Calculations on Ge3RuY (space group No. 107) with GGA-PBEsol yield a lowest optical phonon at the zone centre (negative if imaginary) of 100.2 cm⁻¹.

With PBEsol+D3(BJ), we obtain for H2NNa (space group No. 113) (-0.5% biaxial strain in the (001) plane) a lowest optical phonon at the zone centre (negative if imaginary) of 159.9 cm⁻¹.

With SevenNet-l3i5 (machine-learned potential), we obtain for Si4TaTi2W (space group No. 25) a lowest optical phonon at the zone centre (negative if imaginary) of 66.49 cm⁻¹.

Calculations on CaGe6Pt2Sr (space group No. 38) with GGA-PBEsol yield a lowest optical phonon at the zone centre (negative if imaginary) of 74.60 cm⁻¹.

Calculations on CoIr2Ta (space group No. 119) with GGA-PBEsol yield a lowest optical phonon at the zone centre (negative if imaginary) of 117.5 cm⁻¹.

Calculations on AsBa3H3Mg3P2 (space group No. 146) with GGA-PBEsol yield a lowest optical phonon at the zone centre (negative if imaginary) of 72.99 cm⁻¹, a mean electronic relative permittivity of 8.328, a long-wavelength refractive index (mean over directions) of 2.886 and a birefringence (extraordinary less ordinary index) of -0.066.

Calculations on Ga6PAs5 (space group P3m1) with PET-MAD-S 1.6+D3(BJ) (machine-learned potential) yield a lowest optical phonon at the zone centre (negative if imaginary) of 39.21 cm⁻¹, a mean lattice thermal conductivity at 300 K of 29.85 W/(m K), a lattice thermal conductivity across the c axis at 300 K of 33.49 W/(m K), a lattice thermal conductivity along the c axis at 300 K of 22.57 W/(m K) and a mean lattice thermal conductivity at 300 K with a single isotope of each element of 30.44 W/(m K).

With r²SCAN, we obtain for Ga3Sb3Se2Te4 (space group No. 2) a lowest optical phonon at the zone centre (negative if imaginary) of -61.19 cm⁻¹.

Calculations on Ca2La4NPSn2 (space group No. 139) with HSE yield a lowest optical phonon at the zone centre (negative if imaginary) of -25.86 cm⁻¹.

Calculations on Ag2AuMg3Pd6 (space group No. 12) (+0.8% biaxial strain in the (001) plane) with EAM (force field) (remark: doubtful: it relaxed to a cell whose proportions differ from the given one's by over 8%) yield a lowest optical phonon at the zone centre (negative if imaginary) of 54.20 cm⁻¹.

Calculations on Ta3Tl (space group No. 123) with PET-OMat-S (machine-learned potential) yield a lowest optical phonon at the zone centre (negative if imaginary) of 104.8 cm⁻¹.

Calculations on GePtTi (space group No. 11) with GGA-PBEsol yield a lowest optical phonon at the zone centre (negative if imaginary) of 89.37 cm⁻¹.